Task: estimate the r2SCAN+U result for Sr6ZrTi3Tc2O18 (P21/c, #14).
Answer: volume of the unit cell (60 atoms) 747.0 Å³

Task: estimate the DFT (LDA) result for ordered SnS0.5Te0.5 (P4/mmm, #123).
Answer: unit cell volume (4 atoms) 109.9 Å³

Q: What does SevenNet-l3i5 (machine-learned potential) give for Ga4AlP4As (R3m, #160)?
A: The volume of the conventional unit cell (hexagonal axes) is 639.4 Å³ and the number of atoms in the cell is 30.

Task: estimate the DFT (PBE) result for SnHfO4 (P-421m, #113).
Answer: unit cell volume (Z = 2) 152.2 Å³

Q: What does PET-MAD-S 1.6 (machine-learned potential) give for GeSiO4 (P21, #4)?
A: The conventional cell volume is 174.1 Å³, the number of formula units Z is 2 and the volume per atom is 14.51 Å³.

Q: What does PET-MAD-S 1.6 (machine-learned potential) give for LiAg3 (Pm-3m, #221)?
A: The cell volume is 66.44 Å³ and the number of formula units Z is 1.

Q: What does DFT (PBEsol) give for Mg2AsCl (R3m)?
A: The cell volume V (hexagonal axes, 12 atoms) is 311.3 Å³.

Q: What does DFT (r2SCAN) give for Fe2Nb2O7 (C2/m, #12)?
A: The unit cell volume (Z = 2) is 293.7 Å³.

Task: estimate the PET-OMat-S (machine-learned potential) result for ZrCo2 (Fd-3m).
Answer: cell volume 328.4 Å³ and number of atoms in the cell 24

Task: estimate the DFT (PBEsol) result for Ag2Ni5 (I4/mmm, #139).
Answer: cell volume V 170.4 Å³, number of atoms in the cell 14 and volume per atom 12.17 Å³

Q: What does DFT (PBEsol) give for FeIr2Mg3 (P4/mmm, #123) (remark: not the ground state)?
A: The conventional cell volume (Z = 1) is 88.69 Å³ and the volume per atom is 14.78 Å³.

Q: What does DFT (PBEsol) give for Sn2Cd2Se3Te (Pm, #6)?
A: The conventional cell volume is 248.1 Å³ and the number of formula units Z is 1.